Calculated properties

## Fe3SiZr2 (space group P6_3/mmc)
r2SCAN results
volume of the conventional unit cell (12 atoms): 175.6 Å³
volume per atom: 14.63 Å³